Task: estimate the r2SCAN result for AuPd3La2P4 in P-4m2, no. 115 (remark: metallic, and in good metals electrons carry most of the heat).
Answer: Pugh's ductility index (B/G) 2.80, longitudinal sound velocity 4.73 km/s, vt 2.32 km/s, Debye velocity 2.61 km/s, Debye temp. 294 K and minimum lattice thermal conductivity 0.75 W/mK

Task: estimate the r2SCAN+U result for VNbO4 in P21/c, no. 14.
Answer: Pugh's ductility index (B/G) 2.16, longitudinal sound velocity 8.17 km/s, vt 4.37 km/s, Debye velocity 4.88 km/s, Debye temp. 657 K and minimum lattice thermal conductivity 1.9 W/mK

Task: estimate the r2SCAN result for ordered Mg0.5Zn0.5S in Cm, no. 8.
Answer: Pugh's ductility index (B/G) 2.60, longitudinal sound velocity 5.83 km/s, vt 2.94 km/s, Debye velocity 3.29 km/s, Debye temp. 355 K and minimum lattice thermal conductivity 0.85 W/mK

Task: estimate the r2SCAN+rVV10 result for MnGdCsSe3 in Cmcm, no. 63.
Answer: Pugh's ductility index (B/G) 1.53, longitudinal sound velocity 3.10 km/s, vt 1.83 km/s, Debye velocity 2.03 km/s, Debye temp. 193 K and minimum lattice thermal conductivity 0.38 W/mK

Task: estimate the r2SCAN result for InRuO4 in P2/c.
Answer: Pugh's ductility index (B/G) 2.50, longitudinal sound velocity 6.58 km/s, vt 3.36 km/s, Debye velocity 3.77 km/s, Debye temp. 495 K and minimum lattice thermal conductivity 1.4 W/mK

Task: estimate the r2SCAN+U result for VBaAs2O8 in P21/c, no. 14.
Answer: Pugh's ductility index (B/G) 1.97, longitudinal sound velocity 4.24 km/s, vt 2.33 km/s, Debye velocity 2.60 km/s, Debye temp. 320 K and minimum lattice thermal conductivity 0.84 W/mK

Task: estimate the r2SCAN result for Ti3AuAl2 in Cmmm (remark: metallic, and in good metals electrons carry most of the heat).
Answer: Pugh's ductility index (B/G) 1.89, longitudinal sound velocity 5.72 km/s, vt 3.19 km/s, Debye velocity 3.55 km/s, Debye temp. 416 K and minimum lattice thermal conductivity 1.0 W/mK

Q: What does r2SCAN give for RhPtCu2 in C2/m (remark: metallic, and in good metals electrons carry most of the heat)?
A: The Pugh's ductility index (B/G) is 2.53, the longitudinal sound velocity is 4.97 km/s, the vt is 2.52 km/s, the Debye velocity is 2.83 km/s, the Debye temp. is 356 K and the minimum lattice thermal conductivity is 1.0 W/mK.

Q: What does r2SCAN give for RhTi2S4 in C2/m (remark: metallic, and in good metals electrons carry most of the heat)?
A: The Pugh's ductility index (B/G) is 1.80, the longitudinal sound velocity is 6.36 km/s, the vt is 3.59 km/s, the Debye velocity is 3.99 km/s, the Debye temp. is 467 K and the minimum lattice thermal conductivity is 1.2 W/mK.

Q: What does r2SCAN give for Sn3InRh4Ca2 in P-4m2, no. 115 (remark: metallic, and in good metals electrons carry most of the heat)?
A: The Pugh's ductility index (B/G) is 4.38, the longitudinal sound velocity is 4.25 km/s, the vt is 1.78 km/s, the Debye velocity is 2.01 km/s, the Debye temp. is 216 K and the minimum lattice thermal conductivity is 0.57 W/mK.

Q: What does r2SCAN+rVV10 give for Ag2BaGeTeSe3 in P1, no. 1?
A: The Pugh's ductility index (B/G) is 2.39, the longitudinal sound velocity is 3.02 km/s, the vt is 1.57 km/s, the Debye velocity is 1.75 km/s, the Debye temp. is 172 K and the minimum lattice thermal conductivity is 0.37 W/mK.

Q: What does r2SCAN give for V2NbB in Cmcm, no. 63 (remark: metallic, and in good metals electrons carry most of the heat)?
A: The Pugh's ductility index (B/G) is 1.85, the longitudinal sound velocity is 7.55 km/s, the vt is 4.23 km/s, the Debye velocity is 4.71 km/s, the Debye temp. is 604 K and the minimum lattice thermal conductivity is 1.7 W/mK.

Q: What does r2SCAN+rVV10 give for C6H4HgN4S2 in C2/c, no. 15?
A: The Pugh's ductility index (B/G) is 1.87, the longitudinal sound velocity is 2.98 km/s, the vt is 1.67 km/s, the Debye velocity is 1.85 km/s, the Debye temp. is 233 K and the minimum lattice thermal conductivity is 0.63 W/mK.

Task: estimate the r2SCAN result for AlMnCrTi in F-43m, no. 216 (remark: metallic, and in good metals electrons carry most of the heat).
Answer: Pugh's ductility index (B/G) 1.47, longitudinal sound velocity 6.98 km/s, vt 4.17 km/s, Debye velocity 4.61 km/s, Debye temp. 572 K and minimum lattice thermal conductivity 1.5 W/mK

Q: What does r2SCAN give for Al4Mo2Zr in I4/mmm, no. 139 (remark: metallic, and in good metals electrons carry most of the heat)?
A: The Pugh's ductility index (B/G) is 1.76, the longitudinal sound velocity is 7.00 km/s, the vt is 3.98 km/s, the Debye velocity is 4.42 km/s, the Debye temp. is 519 K and the minimum lattice thermal conductivity is 1.3 W/mK.

Task: estimate the r2SCAN result for Pt2Sc2La2O in I4/mmm, no. 139 (remark: metallic, and in good metals electrons carry most of the heat).
Answer: Pugh's ductility index (B/G) 3.72, longitudinal sound velocity 3.95 km/s, vt 1.76 km/s, Debye velocity 1.98 km/s, Debye temp. 215 K and minimum lattice thermal conductivity 0.55 W/mK

Q: What does r2SCAN+rVV10 give for SnAs2Te4 in R-3m, no. 166?
A: The Pugh's ductility index (B/G) is 1.46, the longitudinal sound velocity is 3.28 km/s, the vt is 1.96 km/s, the Debye velocity is 2.17 km/s, the Debye temp. is 210 K and the minimum lattice thermal conductivity is 0.42 W/mK.

Task: estimate the r2SCAN result for Sn2CaO4 in Imma, no. 74.
Answer: Pugh's ductility index (B/G) 4.03, longitudinal sound velocity 4.41 km/s, vt 1.90 km/s, Debye velocity 2.15 km/s, Debye temp. 257 K and minimum lattice thermal conductivity 0.74 W/mK

Q: What does r2SCAN give for Ca3Ni7Cu2 in R-3m (remark: metallic, and in good metals electrons carry most of the heat)?
A: The Pugh's ductility index (B/G) is 2.24, the longitudinal sound velocity is 5.31 km/s, the vt is 2.81 km/s, the Debye velocity is 3.14 km/s, the Debye temp. is 385 K and the minimum lattice thermal conductivity is 1.0 W/mK.

Task: estimate the r2SCAN result for Zn2Ca2As3 in C2/m, no. 12.
Answer: Pugh's ductility index (B/G) 1.58, longitudinal sound velocity 4.82 km/s, vt 2.82 km/s, Debye velocity 3.13 km/s, Debye temp. 334 K and minimum lattice thermal conductivity 0.75 W/mK

Task: estimate the r2SCAN result for CuMgLaGe2 in I-4m2, no. 119 (remark: metallic, and in good metals electrons carry most of the heat).
Answer: Pugh's ductility index (B/G) 1.82, longitudinal sound velocity 4.70 km/s, vt 2.65 km/s, Debye velocity 2.95 km/s, Debye temp. 323 K and minimum lattice thermal conductivity 0.75 W/mK

Q: What does r2SCAN give for Cu3BaLi4F12 in Im-3, no. 204?
A: The Pugh's ductility index (B/G) is 1.71, the longitudinal sound velocity is 5.23 km/s, the vt is 3.00 km/s, the Debye velocity is 3.33 km/s, the Debye temp. is 451 K and the minimum lattice thermal conductivity is 1.3 W/mK.

Task: estimate the r2SCAN result for antiperovskite Mg3AsN in Pm-3m, no. 221.
Answer: Pugh's ductility index (B/G) 1.19, longitudinal sound velocity 7.48 km/s, vt 4.71 km/s, Debye velocity 5.19 km/s, Debye temp. 628 K and minimum lattice thermal conductivity 1.6 W/mK

Task: estimate the r2SCAN result for PdCa4N2 in Cmcm, no. 63.
Answer: Pugh's ductility index (B/G) 1.90, longitudinal sound velocity 5.60 km/s, vt 3.12 km/s, Debye velocity 3.47 km/s, Debye temp. 384 K and minimum lattice thermal conductivity 0.91 W/mK